First-principles data

With r2SCAN with HSE06 band edges, we obtain for In_Cu in CuInZrSe3 [Cmcm] (Δμ at the growth limit of lowest defect ΔH_f) (remark: further charges may be stable) a formation energy in the +2 charge state with the Fermi level at the valence band maximum of 0.03 eV, a formation energy in the +1 charge state with the Fermi level at the valence band maximum of 0.80 eV and a formation energy in the 0 charge state with the Fermi level at the valence band maximum of 1.59 eV.

With r2SCAN with HSE06 band edges, we obtain for N_O in Y3ScO6 [Ia-3] (Δμ at the growth limit of lowest defect ΔH_f) (remark: further charges may be stable) a formation energy in the +3 charge state with the Fermi level at the valence band maximum of -2.18 eV, a formation energy in the +2 charge state with the Fermi level at the valence band maximum of -0.82 eV, a formation energy in the 0 charge state with the Fermi level at the valence band maximum of 2.31 eV and a formation energy in the -1 charge state with the Fermi level at the valence band maximum of 4.69 eV.

With r2SCAN+rVV10 with HSE06 band edges, we obtain for v_Te in ordered ZnTe0.25Se0.75 [P-43m] (Δμ at the growth limit of lowest defect ΔH_f) (remark: further charges may be stable) a formation energy in the +2 charge state with the Fermi level at the valence band maximum of 0.30 eV, a formation energy in the +1 charge state with the Fermi level at the valence band maximum of 1.70 eV, a formation energy in the 0 charge state with the Fermi level at the valence band maximum of 2.30 eV, a formation energy in the -1 charge state with the Fermi level at the valence band maximum of 4.27 eV and a formation energy in the -2 charge state with the Fermi level at the valence band maximum of 6.09 eV.

With r2SCAN with HSE06 band edges, we obtain for v_Pb in ordered PbZr0.25Ti0.75O3 [I4mm] (Δμ at the growth limit of lowest defect ΔH_f) (remark: further charges may be stable) a formation energy in the -1 charge state with the Fermi level at the valence band maximum of 3.63 eV and a formation energy in the -2 charge state with the Fermi level at the valence band maximum of 3.72 eV.

Calculations on Be_i in CdBe2Se3 [Fdd2] (Δμ at the growth limit of lowest defect ΔH_f) with r2SCAN with HSE06 band edges yield a formation energy in the -4 charge state with the Fermi level at the valence band maximum of 17.11 eV.

With r2SCAN with HSE06 band edges, we obtain for Rh_Zn in spinel ZnRh2O4 (Δμ at the growth limit of lowest defect ΔH_f) a formation energy in the 0 charge state with the Fermi level at the valence band maximum of 1.24 eV, a formation energy in the -1 charge state with the Fermi level at the valence band maximum of 3.55 eV and a formation energy in the -3 charge state with the Fermi level at the valence band maximum of 9.63 eV.

Calculations on Te_i in BiTeI [P21/m] (in equilibrium with the host's decomposition products) with r2SCAN+rVV10 with HSE06 band edges (remark: further charges may be stable) yield a formation energy in the +4 charge state with the Fermi level at the valence band maximum of 0.26 eV, a formation energy in the +3 charge state with the Fermi level at the valence band maximum of 0.55 eV, a formation energy in the +2 charge state with the Fermi level at the valence band maximum of 0.88 eV, a formation energy in the +1 charge state with the Fermi level at the valence band maximum of 1.34 eV, a formation energy in the 0 charge state with the Fermi level at the valence band maximum of 1.99 eV and a formation energy in the -2 charge state with the Fermi level at the valence band maximum of 5.28 eV.

Calculations on F_Br in IrTe6Br3 [R-3c] (in equilibrium with the host's decomposition products) with r2SCAN+rVV10 with HSE06 band edges yield a formation energy in the 0 charge state with the Fermi level at the valence band maximum of 0.54 eV.